DFT results

We ran r²SCAN+rVV10 on monoclinic SnY₃Se₂ (space group C2/c, no. 15) and found that its worst-axis resistivity scaling figure of merit ρ_0 × λ is 32.4 ×10⁻¹⁶ Ω m².

We ran r2SCAN on orthorhombic Cu₂NiY₆ (space group Immm, no. 71) and found that its worst-axis resistivity scaling figure of merit ρ_0 × λ is 44.1 ×10⁻¹⁶ Ω m² and its spin polarisation of the current is -1 %.

We ran r2SCAN on tetragonal IrCoV₂ (space group P4/mmm, no. 123) and found that its worst-axis resistivity scaling figure of merit ρ_0 × λ is 13.7 ×10⁻¹⁶ Ω m².

We ran r2SCAN on monoclinic Sn₂Au₂Ba₃ (space group C2/m, no. 12) and found that its worst-axis resistivity scaling figure of merit ρ_0 × λ is 113 ×10⁻¹⁶ Ω m².

When tetragonal Sn₆Ru₄Sr (space group I-42m, no. 121) is calculated with r2SCAN, the worst-axis resistivity scaling figure of merit ρ_0 × λ is 96.7 ×10⁻¹⁶ Ω m².

We ran r2SCAN on monoclinic PdY₆As₂Se₃ (space group C2/m, no. 12) and found that its worst-axis resistivity scaling figure of merit ρ_0 × λ is 41.7 ×10⁻¹⁶ Ω m².

When orthorhombic YSi₃ (space group Cmcm, no. 63) is calculated with r2SCAN, the worst-axis resistivity scaling figure of merit ρ_0 × λ is 41.7 ×10⁻¹⁶ Ω m².

We ran r2SCAN on Fe6Ga2C (space group P4/mmm) and found that its worst-axis resistivity scaling figure of merit ρ_0 × λ is 30.9 ×10⁻¹⁶ Ω m² and its spin polarisation of the current is 11 %.

When orthorhombic Pd₄Sc₅Ge₆ (space group Immm, no. 71) is calculated with r2SCAN, the worst-axis resistivity scaling figure of merit ρ_0 × λ is 60.3 ×10⁻¹⁶ Ω m².

We ran r2SCAN on monoclinic GaAgSr (space group C2/m, no. 12) and found that its worst-axis resistivity scaling figure of merit ρ_0 × λ is 44.2 ×10⁻¹⁶ Ω m².

We ran r2SCAN on monoclinic Pt₄RhMo (space group C2/m, no. 12) and found that its worst-axis resistivity scaling figure of merit ρ_0 × λ is 9.41 ×10⁻¹⁶ Ω m².

We ran r2SCAN on rhombohedral AlGa₂Au₄Ba (space group R-3m, no. 166) and found that its worst-axis resistivity scaling figure of merit ρ_0 × λ is 59.5 ×10⁻¹⁶ Ω m².

We ran r2SCAN on hexagonal GaAgCa (space group P-6m2, no. 187) and found that its worst-axis resistivity scaling figure of merit ρ_0 × λ is 12.9 ×10⁻¹⁶ Ω m².

When monoclinic Rh₂Mg₃La₂ (space group C2/m, no. 12) is calculated with r2SCAN, the worst-axis resistivity scaling figure of merit ρ_0 × λ is 25.4 ×10⁻¹⁶ Ω m².

We ran r2SCAN on Ce2TiReN6 (space group P21/c) and found that its worst-axis resistivity scaling figure of merit ρ_0 × λ is 26.9 ×10⁻¹⁶ Ω m².

We ran r2SCAN on orthorhombic AlCa (space group Pmmn, no. 59) and found that its worst-axis resistivity scaling figure of merit ρ_0 × λ is 59.6 ×10⁻¹⁶ Ω m².

We ran r2SCAN on NbRuPdPt (space group Pmmm) and found that its worst-axis resistivity scaling figure of merit ρ_0 × λ is 15.4 ×10⁻¹⁶ Ω m².

We ran r2SCAN on tetragonal CuNiScSi₂ (space group I-4m2, no. 119) and found that its worst-axis resistivity scaling figure of merit ρ_0 × λ is 14.5 ×10⁻¹⁶ Ω m².

When orthorhombic Cu₅Pd₅La₂ (space group Pmmm, no. 47) is calculated with r2SCAN, the worst-axis resistivity scaling figure of merit ρ_0 × λ is 21.9 ×10⁻¹⁶ Ω m².

We ran r2SCAN on tetragonal Ga₂Rh₂La (space group P4/nmm, no. 129) and found that its worst-axis resistivity scaling figure of merit ρ_0 × λ is 32.1 ×10⁻¹⁶ Ω m².

When orthorhombic ZnCu₁₄Pd (space group Amm2, no. 38) is calculated with r2SCAN, the worst-axis resistivity scaling figure of merit ρ_0 × λ is 12.6 ×10⁻¹⁶ Ω m².

When tetragonal Pt₃CrY₂Ge₄ (space group P-4m2, no. 115) is calculated with r2SCAN, the worst-axis resistivity scaling figure of merit ρ_0 × λ is 93.9 ×10⁻¹⁶ Ω m².

We ran r2SCAN on Ni3Si (space group P63/mmc) and found that its worst-axis resistivity scaling figure of merit ρ_0 × λ is 18.4 ×10⁻¹⁶ Ω m².

We ran r²SCAN+rVV10 on Rb2CeThS4 (space group P2/m) and found that its worst-axis resistivity scaling figure of merit ρ_0 × λ is 118 ×10⁻¹⁶ Ω m².